DFT results

compound & symmetry & functional & result \\
\hline
rock-salt TiN & Fm-3m & DFT (PBE) & net moment per formula unit 0.00 μB \\
Sr$_2$ReO$_4$ & #85 & hybrid DFT (HSE06) & magnetic moment 0.00 μB per formula unit \\